Within r2SCAN+rVV10, BaLaI4 in C2/c is found to have a n(Ba 5p) per atom summed over filled states of 6.0, a normalized first moment of the occupied Ba 5p projected density of states about EF of -15.97 eV, a n(La 5d) per atom summed over filled states of 2.1, a n(La 4f) per atom summed over filled states of 0.2, a normalized first moment of the occupied La 4f projected density of states about EF of -2.73 eV and a n(I 5p) per atom summed over filled states of 5.5. Within hybrid DFT (HSE06), the (100) surface of PtB2S4O16 in P-1 (ending in O over SO2, from the bulk band edges) is found to have a surface EA of 4.05 eV.